First-principles data

* MgVZn6 (P4/mmm): r2SCAN E_form -0.05 eV atom⁻¹
* Mg3HgO4 (Pmm2): optB86b-vdW (remark: doubtful: it includes the strain energy of another functional's geometry) E_form -2.14 eV atom⁻¹
* SrLa8Hf15Ir16 (P-4m2): PBEsol E_form -0.70 eV atom⁻¹
* IrCo3GeSi3 (R3): LDA (remark: doubtful: it includes the strain energy of another functional's geometry) E_form -0.61 eV atom⁻¹
* CaMg3(CO3)4 (R32): r2SCAN E_form -2.26 eV atom⁻¹ [experiment: formation enthalpy -4529.6 kJ/mol (huntite, 298.15 K)]
* TlHI2 (C2/c): LDA E_form -0.51 eV atom⁻¹
* Fr2PtF5 (P4/mmm): PBEsol E_form -2.07 eV atom⁻¹
* Mg6In5Sn (Cmmm): r2SCAN E_form -0.13 eV atom⁻¹
* La4Ni2In3 (P2/m): r2SCAN E_form -0.54 eV atom⁻¹
* MnZn3 (P63/mmc): r2SCAN E_form -0.10 eV atom⁻¹
* TaNb11Si11B (Amm2): PBEsol E_form -0.63 eV atom⁻¹
* NaAlTe2 (R-3m): RPA@r²SCAN E_form -0.83 eV atom⁻¹
* Ba2GeO3 (P213): r2SCAN E_form -2.43 eV atom⁻¹
* Sc4Nb2N3S3 (C2/c): r2SCAN E_form -1.83 eV atom⁻¹
* TiNi2As2 (P-3m1): LDA E_form -0.56 eV atom⁻¹
* KCu2TaS4 (Ama2): r²SCANh E_form -1.04 eV atom⁻¹
* Ti4NbGa3 (I4/mmm): vdW-DF2 (remark: doubtful: it includes the strain energy of another functional's geometry) E_form -0.22 eV atom⁻¹
* Pt3Sn2 (Ibam): r2SCAN E_form -0.42 eV atom⁻¹
* Hf12Zr4N15F (P-3m1), without spin polarization: r2SCAN E_form -1.88 eV atom⁻¹
* rock salt LaP (Fm-3m): r²SCAN+D4 E_form -1.83 eV atom⁻¹ [experiment: formation enthalpy -1.57 eV/atom (NaCl type)]
* YZn11Al (Imm2): r2SCAN E_form -0.22 eV atom⁻¹
* Rb5Te2Cl2 (Cmce): r²SCAN+rVV10 E_form -1.58 eV atom⁻¹
* CdSb2O6 (P-31m): MACE-MPA-0 (machine-learned potential) E_form -1.56 eV atom⁻¹
* BaAl2GeO6 (R-3): r2SCAN E_form -2.91 eV atom⁻¹